Calculated properties

Cr6GaGe (Pm-3)
functional: r2SCAN meta-GGA
G: 96.6 GPa
E-modulus: 209 GPa
negative ratio of transverse to axial strain: 0.08
density: 7.20 g/cc
incompressibility K: 83.7 GPa
elastic anisotropy (universal index): 0.01

vanadium gallium fluoride (VGaF6) (R-3), (0001) biaxial strain, ε = +0.75%
functional: SevenNet-l3i5 (machine-learned potential)
strain-induced change in total energy: 0.189 meV/atom
average in-plane normal stress (+ tensile, − compressive): 0.310 GPa

strontium cerium sulfide (Sr2CeS4) (Pbam)
functional: r2SCAN+rVV10
G: 26 GPa
E-modulus: 68 GPa

Au2InGaTe4 (I-4), at 8 GPa
functional: MS0
volume: 27.6 Å^3/atom

CaGaIO6 (P-31c)
functional: HSE06 hybrid DFT
calculated minimum direct band gap: 4.80 eV
calculated band gap including spin-orbit coupling: 4.73 eV
calculated smallest direct gap including spin–orbit coupling (SOC): 4.80 eV

praseodymium ruthenium germanide (Pr2Ru3Ge5) (Ibam)
functional: r2SCAN meta-GGA
5d-projected electron count per Pr site in the occupied bands: 2.3
Pr 5d-band center vs. EF (occupied states): -2.73 eV
4d-projected electron count per Ru site in the occupied bands: 7.5
Ru 4d-band center vs. EF (occupied states): -2.35 eV
4s-projected electron count per Ge site in the occupied bands: 1.3
Ge 4s-band center vs. EF (occupied states): -9.00 eV

barium calcium hafnium oxide (BaCaHf2O6) (Amm2)
functional: SevenNet-l3i5 (machine-learned potential)
formation energy per atom: -3.33 eV/atom

AgInSeS (I2_12_12_1)
functional: r2SCAN meta-GGA
volume: 26.2 Å^3/atom

cerium neodymium osmium iodide (CeNdOsI) (R3m)
functional: r2SCAN+rVV10
local magnetic moment on Ce excluding the Nd 4f moments: 0.20 μB
local magnetic moment on Os excluding the Nd 4f moments: -0.05 μB

chromium fluoride (Cr2F5) (C2/c)
functional: r2SCAN+U and HSE06
static εr: 5.4

RbErSnTe3 (P21/m)
functional: r2SCAN+rVV10
electron effective mass along b: 0.14 m₀
electron effective mass along a direction 3° from [100]: 1.0 m₀
effective mass of electrons at an angle of 3° to the normal of the ab plane: 5.0 m₀

lanthanum magnesium aluminum oxide (La2MgAlO6) (R-3)
functional: HSE06 hybrid DFT
calculated spin-resolved band gap (one channel): 6.34 eV

Ti2InC MAX phase
functional: vdW-DF2
C33: 208 GPa
C44: 69.1 GPa
C66: 92.7 GPa

CrMnAl2, (110) film, about 10 Å thick, with Ga for the outermost Al
functional: GGA-PBEsol
remark: doubtful
magnetization M: 0.00 μ_B/atom

Ba-In-Sn compound BaIn2Sn2 (I4/mmm)
functional: r2SCAN meta-GGA
resistivity × MFP, worst axis: 55.6 ×10⁻¹⁶ Ω m²

ordered Si0.125Ge0.875 (P-4m2), at 6 gigapascals
functional: GFN1-xTB (tight binding)
volume: 22.4 Å^3/atom

PbGa2Br2Cl2 (C2/m)
functional: r2SCAN+rVV10
energy above the hull (EAH): 149 meV/atom
E_coh: 2.96 eV/atom
density: 4.51 g/cc
ΔHf (incl. SOC): -0.808 eV/atom

Rb3Ho(PO4)2 (P-3m1)
functional: r2SCAN shifted to the HSE06 gap
remark: 4f levels left out
direct-transition absorption onset at α = 1 × 10⁴ cm⁻¹: 7.29 eV
calculated energy difference ΔE (absorption onset minus band gap): 0.76 eV
direct-transition absorption onset at α = 10 × 10⁴ cm⁻¹: 7.73 eV
α_dir(589 nm): 0.00 per μm
ideal solar cell efficiency η (thickness L = 0.5 μm, direct absorption): 0.0 %

monoclinic HfO2, hydrogen–sulfur complex (H_{i}–S_{O})
functional: PBE0
remark: S_O–H_i(+5) may not be converged; a level of S_O–H_i may be missing
E_bind (S_{O}^{+4} + H_{i}^{+1} → (S_{O}–H_{i})^{+5}, > 0 is attractive): -0.52 eV

cubic RbNiF3 (110), terminated by half a plane of F, with RbNiF beneath
functional: r2SCAN+U
Δz of surface F (positive away from the slab center): -0.17 Å

nickel iridium zinc boride (Ni2IrZnB) (P4/mmm)
functional: r2SCAN meta-GGA
Zn quadrupolar coupling constant CQ (absolute value): 12.2 MHz
highest-frequency Zn NQR line: 3.66 MHz
boron electric field gradient (Vzz): -0.39 ×10²¹ V/m²
quadrupole asymmetry parameter for boron: 0.00
B quadrupolar coupling constant CQ (absolute value): 0.385 MHz
highest-frequency B NQR line: 0.192 MHz

hafnium nickel palladium arsenide (Hf3NiPd3As4) (Pm)
functional: r2SCAN meta-GGA
calculated band gap including spin-orbit coupling: 0.00 eV

Cu10ZnFe4Sn5S20 (I-42m)
functional: r2SCAN meta-GGA
n-type DOS effective mass: 0.75 m₀
conduction band effective density of states Nc at 300 K: 1.6e+19 cm^-3
spacing of the two lowest conduction bands in the spin channel of the CBM: 0.03 eV
effective mass (holes): 1.6 m₀
effective hole mass for density of states calculations: 3.0 m₀
NV (300 K): 1.3e+20 cm^-3

cesium lutetium telluride (CsLuTe2) (P6_3/mmc)
functional: r2SCAN+rVV10
compression modulus: 32 GPa